formula & space group & theory & remark & magnetic moment [μB per formula unit] \\
\hline
tetragonal Mn$_4$Co$_2$SiGe & P$\bar{4}$m2, no. 115 & DFT-r2SCAN & doubtful & 6.0 \\
triclinic Ag$_7$V$_{18}$O$_{48}$ & P1, no. 1 & r²SCAN+U & - & 1.00 \\